crystal	space group	system	method	remark	result
ErAs	Fm-3m	-	r²SCAN + SOC	The undoped crystal's own electrons and holes change the coefficient by 10 μV/K or more up to 10²⁰ per cm³ at 300 K, up to 10²¹ at 600 K and up to 10²¹ at 900 K, and the second set's often at heavier doping and lower temperature too. Those values, of which some even have their sign reversed, hang on the overlap, and on giving electrons and holes the same relaxation time. r2SCAN can close a real gap. In the DFT code and without spin-orbit coupling, HSE06 gives these bands no gap	undoped Seebeck coefficient (300 K) -7 μV/K; undoped Seebeck coefficient (600 K) -14 μV/K; undoped Seebeck coefficient (900 K) -19 μV/K
Y2TiVO6	P2_1/c	(001) facet, top layer half a layer of Y2O2, then 2 O, TiV, 2 O, Y2O2 and 2 O, from the bulk band edges	r²SCAN+U	-	surface ionization energy 1.99 eV
Ta2Au	Fmmm	-	vdW-DF-cx	-	volume 17.3 Å³ per atom
RbVO(P2O7)	P21/c	-	DFT (r2SCAN)	-	elastic constant (C11) 115 GPa; elastic constant (C12) 22.3 GPa; elastic constant (C13) 12.6 GPa; elastic constant (C22) 65.7 GPa; elastic constant (C23) 10.4 GPa; elastic constant (C33) 37.3 GPa